Calculated properties

Formula & Space group & System & Theory & Remark & Result \\
\hline
rhombohedral RbDyS$_2$(0001)/trigonal La$_2$O$_3$(0001) stack & - & - & r2SCAN+rVV10 & - & W$_{sep}$ 0.203 J/m²; shortest nearest-neighbor distance across the interface 3.53 Å; interface dipole potential -0.343 eV \\
Sr$_3$(BO$_3$)P & P6$_3$/mmc, hexagonal & boron–strontium anti-site defect pair, charge: 0 & DFT-r2SCAN & ends as another defect, in which an exchanged atom lies far from the site that it was given & E$_f$ (close antisite pair) 6.03 eV \\
MgZr$_6$Al$_3$C$_8$ & Pm, monoclinic & wavelength: 633, thickness: 10 & DFT-r2SCAN & - & smallest principal plasma frequency ħω_p 1.61 eV; median-to-maximum ratio of the plasma frequencies along the three principal axes 0.98; photon-energy span of the optically clear window above the lowest-lying plasmon mode 0.00 eV; reflectivity at 633 nm 40 %; LSPR quality factor −ε′/ε″ (λ = 633 nm) 0.00; CIELAB L* 63 \\
TbHo3S6 & P21/m & Ho on Tb's site, in the growth that favours it most & r2SCAN with HSE06 band edges & - & formation energy (E$_F$ = E$_g$/2) 0.14 eV \\